Computed values

Ta2NbIr (P42/mmc) / r2SCAN meta-GGA / ε2^inter(0.5 eV) 77 / ε2^inter(0.75 eV) 66 / ε2^inter(1 eV) 57 / ε2^inter(1.25 eV) 40 / ε2^inter(1.5 eV) 42 / ε2^inter(2 eV) 38
MgHfRhIn (P4mm, #99) / r2SCAN meta-GGA / ε2^inter(3 eV) 17 / ε2^inter(5 eV) 9.2
Mg3Au4 (R-3, #148) / r2SCAN meta-GGA / ε2^inter(0.5 eV) 128 / ε2^inter(0.75 eV) 60 / ε2^inter(1 eV) 35 / ε2^inter(1.25 eV) 30 / ε2^inter(1.5 eV) 27 / ε2^inter(2 eV) 14
SrMg4Sn2 (P4_2/mnm, #136) / r2SCAN meta-GGA / ε2^inter(3 eV) 16 / ε2^inter(5 eV) 3.7
FeRh4Zn2Si (P4/mmm, #123) / r2SCAN meta-GGA / ε2^inter(0.5 eV) 31 / ε2^inter(0.75 eV) 26 / ε2^inter(1 eV) 24 / ε2^inter(1.25 eV) 24 / ε2^inter(1.5 eV) 24 / ε2^inter(2 eV) 24
CoN (F-43m) / r2SCAN meta-GGA / ε2^inter(3 eV) 14 / ε2^inter(5 eV) 4.2
La2Cu2Zn (Cmmm, #65) / r2SCAN meta-GGA / ε2^inter(0.5 eV) 78 / ε2^inter(0.75 eV) 59 / ε2^inter(1 eV) 40 / ε2^inter(1.25 eV) 34 / ε2^inter(1.5 eV) 25 / ε2^inter(2 eV) 14
La3Sb2As (Immm) / r²SCAN+rVV10 / ε2^inter(3 eV) 11 / ε2^inter(5 eV) 9.3
Y2Ru3Ga (R-3m, #166) / r2SCAN meta-GGA / ε2^inter(0.5 eV) 79 / ε2^inter(0.75 eV) 69 / ε2^inter(1 eV) 49 / ε2^inter(1.25 eV) 43 / ε2^inter(1.5 eV) 33 / ε2^inter(2 eV) 21
CuIn2S4 (Fd-3m, #227) / r2SCAN meta-GGA / ε2^inter(3 eV) 1.9 / ε2^inter(5 eV) 8.2
LaPd5Sn (P4/mmm) / r2SCAN meta-GGA / ε2^inter(3 eV) 9.8 / ε2^inter(5 eV) 7.7
Mg3Pt2Hg (P4/mmm, #123) / r2SCAN meta-GGA / ε2^inter(3 eV) 7.1 / ε2^inter(5 eV) 3.9